First-principles data

formula & space group & theory & result & observed \\
\hline
Ca2 Ga1 Ni1 & R3m, #160 & DFT-r2SCAN & shear modulus 7 GPa; Young's modulus 18 GPa & - \\
Sc3AlN & Pm-3m & DFT-r2SCAN & shear modulus 93.8 GPa; Young's modulus 222 GPa; Poisson ratio 0.18; density 3.42 g/cm³; hydrostatic bulk modulus 116 GPa; universal anisotropy index 0.00 & Young's modulus = 249 GPa (cubic) \\